Computed values

Crystal, Symmetry, Case, Method, Calculated band gap [eV]
LuAlSi2O7, C2, -, BLYP, 4.7
TaOsAgO6, P312, "+2% biaxial strain in the (0001) plane, other dimensions held", HSE06, 0.0
C18H42N4O4, P-1, -, HSE06, 7.1
Li2Ba2ZrSe4S, Cm, -, LDA, 0.6